crystal  symmetry  theory  result
Ba2Mg3In  R-3m  DFT (r2SCAN)  Mg–Mg nearest-neighbor distance 3.24 angstrom; dNN(Mg–In) 3.28 angstrom; dNN(Ba–In) 3.79 angstrom
tetragonal Ni1 Ti2 V1  P4/mmm  DFT (r2SCAN)  dNN(Ti–Ni) 2.62 angstrom; dNN(Ti–V) 2.69 angstrom
tetragonal Al2 Hf1 Ni1  P4/mmm  DFT (r2SCAN)  dNN(Ni–Al) 2.50 angstrom; Hf–Hf nearest-neighbor distance 2.94 angstrom
tetragonal Hf9 Ni11  I4/m  DFT (r2SCAN)  dNN(Hf–Ni) 2.59 angstrom
Mg3AuIn  C2/m  DFT (r2SCAN)  dNN(Mg–Au) 2.69 angstrom; dNN(Au–In) 2.89 angstrom
Hf3Ru2Cu  P4/mmm  DFT (r2SCAN)  dNN(Hf–Ru) 2.79 angstrom; dNN(Hf–Cu) 2.80 angstrom
tetragonal Ir2 Mg1 Sc1  P4/mmm  DFT (r2SCAN)  dNN(Mg–Ir) 2.71 angstrom; dNN(Sc–Ir) 2.75 angstrom
tetragonal In3 Ti4 Zn1  P4/mmm  DFT (r2SCAN)  dNN(Ti–Zn) 2.77 angstrom; In–In nearest-neighbor distance 2.95 angstrom; Ti–Ti nearest-neighbor distance 2.95 angstrom
monoclinic La3 Mg3 Ni2  C2/m  DFT (r2SCAN)  dNN(Mg–Ni) 2.64 angstrom; dNN(La–Ni) 2.68 angstrom; dNN(La–Mg) 3.35 angstrom; Mg–Mg nearest-neighbor distance 3.45 angstrom
cubic F6 Hf1 Pu1  Fm-3m  DFT (r2SCAN)  dNN(Hf–F) 2.01 angstrom; dNN(Pu–F) 2.45 angstrom
orthorhombic Ag1 Bi1 O1 S1  Pcca  DFT (r2SCAN)  dNN(Bi–O) 2.32 angstrom; dNN(Ag–S) 2.48 angstrom
FrICl2  R-3m  r²SCAN+rVV10  dNN(I–Cl) 2.56 angstrom; dNN(Fr–Cl) 3.61 angstrom